First-principles data

epsilon-Co₃N (0001) by DFT (r2SCAN) => surface formation energy 1.82 J/m2
Zr3ZnN (space group Cmcm), (011) surface by r²SCAN+rVV10 => surface formation energy 2.09 J/m2